{"compound": "MgZnO2", "space_group": "P3m1, #156", "method": "DFT (PBE)", "conventional cell volume [Å³]": 147.4, "number of formula units Z": 3}